Calculated properties

Formula  Symmetry  System  Functional  Remark  Result  lab value
B2 CoAl  Pm-3m  -  r2SCAN+D4  -  isotropic shear modulus 141 GPa; isotropic Young's modulus 336 GPa; isotropic Poisson's ratio 0.193; elastic constant C11 333 GPa; elastic constant C12 108 GPa; elastic constant C13 108 GPa  Young's modulus 300 GPa
TcNiSi2  P4/nmm  -  DFT (r2SCAN)  -  density 7.34 g/cm³; energy above competing phases 78 meV/atom; cohesive energy 5.54 eV/atom; states at Fermi level 0.27 per eV per atom  -
Tl2PdBr2Cl2  Cmmm  -  r2SCAN+rVV10  -  field gradient Vzz (Tl) 3.50 ×10²¹ V/m²; field gradient's asymmetry (Tl) 0.93; field gradient Vzz (Br) 33.9 ×10²¹ V/m²; field gradient's asymmetry (Br) 0.06; quadrupole coupling size (Br) 253 MHz; highest NQR line (Br) 127 MHz  -
Sc2AgSi3  Fmmm  -  DFT (r2SCAN)  -  reflectance (450 nm) 49 %; reflectance (550 nm) 51 %; reflectance (633 nm) 53 %; reflectance (650 nm) 53 %  -
SiGe4C  Cm  -  DFT (r2SCAN)  -  mean distance from Si to its nearest neighbour 2.359 Å; mean distance from Ge to its nearest neighbour 2.135 Å  -
Ba2EuV2O8  R-3m  -  DFT (r2SCAN)  -  electron density of states mass 2.6 m_e; effective density of conduction states at 300 K 1.1e+20 per cm³; distance to the next conduction band of its spin 0.25 eV; distance to the conduction bottom of the other spin 0.12 eV; hole density of states mass 43 m_e; effective density of valence states at 300 K 7.1e+21 per cm³  -
Sc5Rh6Sn  Cmmm  119Sn Mössbauer spectrum  DFT (r2SCAN)  -  isomer shift against CaSnO3 or SnO2 (Sn) 1.33 mm/s; quadrupole splitting (Sn) -0.11 mm/s; field gradient Vzz (Sn) 1.29 ×10²¹ V/m²; field gradient's asymmetry (Sn) 0.65  -
Ag2MnF8  C2/m  -  r2SCAN+U  -  mean electron mass 9.80 electron masses  -
HfSnO4  Cmmm  interstitial Sn  r2SCAN with HSE06 band edges  further charges may be stable  transition level above valence band (+4/+2) 2.88 eV; transition level below conduction band (+4/+2) 1.24 eV; transition level above valence band (+2/0) 3.66 eV  -
TlHP2O7  P2_1/c  p-type conduction  HSE06 with spin–orbit coupling  The holes are so heavy that they may hop rather than move in bands, which the calculation assumes  highest power factor over relaxation time (300 K) 11 ×10¹⁰ W/(m K² s); highest power factor over relaxation time (600 K) 12 ×10¹⁰ W/(m K² s); highest power factor over relaxation time (900 K) 12 ×10¹⁰ W/(m K² s)  -
LaScSb  I4/mmm  isolated Hf solute atom  r2SCAN+rVV10  it replaces Sc  heat of solution at saturation 0.65 eV; change of volume -3.0 Å³ per solute atom; solute moment 0.6 μB  -
NiP2Se6  C2  electrons  r2SCAN with spin–orbit coupling  The undoped crystal's own electrons and holes change the coefficient by 10 μV/K or more up to 10¹⁹ per cm³ at 300 K, up to 10²⁰ at 600 K and up to 10²¹ at 900 K, and the second set's often at heavier doping and lower temperature too. Those values hang on the gap, and on giving electrons and holes the same relaxation time. r2SCAN usually makes a gap too narrow. HSE06 gives these bands a gap of 0.56 eV  highest power factor over relaxation time (300 K) 17 ×10¹⁰ W/(m K² s); highest power factor over relaxation time (600 K) 32 ×10¹⁰ W/(m K² s); highest power factor over relaxation time (900 K) 34 ×10¹⁰ W/(m K² s)  -
Mn3Fe2  P4_132  -  DFT (r2SCAN)  -  states at the Fermi level per eV per atom of its element (Mn 3d) 0.57; states at the Fermi level per eV per atom of its element (Fe 3d) 0.82  -
PmPdSbO6  P-31c  -  DFT (r2SCAN)  -  electron mass (in the ab plane) 2.7 m_e; electron mass (along c) 3.6 m_e  -
Al4CS4  Cmc2_1  -  DFT (PBEsol)  -  transverse speed of sound in a polycrystal 3.948 km/s; elastic Debye temperature 485.1 K  -
L10 FePd(201) surface  -  -  DFT (r2SCAN)  -  work function 4.33 eV  -